First-principles data

Task: estimate the r2SCAN result for Ca2 S4 Sr1 Y1 [P2/m].
Answer: bare intraband plasma frequency ħω_p 3.44 eV, lowest bare plasma energy over all polarisations 3.24 eV, lowest plasmon excitation energy 1.63 eV, transparency window width above the plasmon energy 2.37 eV, percentage of solar radiation absorbed by an opaque slab 67 % and visible light transmittance of a 10 nm film 94 %

Task: estimate the PBEsol result for C1 Ge1 Nb1 Ti2 [Cmcm].
Answer: B_0 187 GPa